1. indium iodide (InI) (space group Cmcm, orthorhombic): r²SCAN+rVV10 G 11 GPa, E-modulus 27 GPa